When V6O7F5 [P1] is calculated with r²SCAN+U, the B/G is 2.22, the longitudinal wave speed cL is 8.04 km/s, the S-wave velocity VS is 4.27 km/s, the Debye velocity is 4.77 km/s, the Debye temperature θD is 644 K and the minimum lattice contribution to the thermal conductivity is 1.9 W m⁻¹ K⁻¹.
When VNi5 [C2/m] is calculated with r2SCAN meta-GGA, the calculated band gap is 0.0 eV.